DFT results

Compound  Space group  Theory  Result
Ag₂Sn₃SiAs₆  P1  HSE  conventional cell volume 314.6 Å³; number of formula units Z 1
BaCaMg2  P4/mmm  GGA-PBEsol  conventional cell volume (4 atoms) 137.8 Å³; volume per atom 34.45 Å³